Calculated properties

r²SCAN gives Ba2 Pb1 Ra1 Te4 (#65) a magnetic moment per atom of 0.0 Bohr magnetons per atom.
r2SCAN+rVV10 predicts that Cr1 S3 Tl2 (#15) has a magnetic moment per atom of 0.0 Bohr magnetons per atom.
rev-vdW-DF2 gives F4 Sr1 Tl2 (#139) a magnetic moment per atom of 0.0 Bohr magnetons per atom.
r²SCAN gives Au8 In2 Mn1 (#71) a magnetic moment per atom of 0.4 Bohr magnetons per atom.
r²SCAN predicts that Mg1 N3 Y1 Zr1 (#12) has a magnetic moment per atom of 0.0 Bohr magnetons per atom.
GGA-PBEsol predicts that Ce4 Co1 La2 Sn2 (#38) (remark: doubtful) has a magnetic moment per atom of 0.3 Bohr magnetons per atom.
r²SCAN predicts that HoCo2B2 (I4/mmm) (remark: 4f moments left out) has a magnetic moment per atom of 0.0 Bohr magnetons per atom.
r2SCAN+U predicts that Co1 F1 O2 Sr1 (#44) has a magnetic moment per atom of 0.0 Bohr magnetons per atom.